DFT results

Crystal	Space group	System	Functional	Result
NaMgBr<sub>3</sub>	Pnma	temperature: 300	Boltzmann equation in r²SCAN	average phonon broadening relative to mode frequency at 300 K from the BTE with the r2SCAN functional 8.80 %
V<sub>2</sub>SiO<sub>5</sub>	P-1	temperature: 300, grain: 20	Boltzmann equation in r²SCAN	average phonon broadening relative to mode frequency at 300 K from the BTE with the r2SCAN functional 0.94 %; ratio of coherence conductivity κ<sub>c</sub> to total lattice thermal conductivity κ<sub>L</sub> at 300 K (BTE with the r2SCAN functional) 3.85 %